K$_{6}$SbF$_{12}$ (R$\bar{3}$, rhombohedral) was studied in DFT (r2SCAN), where its calculated band gap with spin-orbit coupling equals 0.00 eV.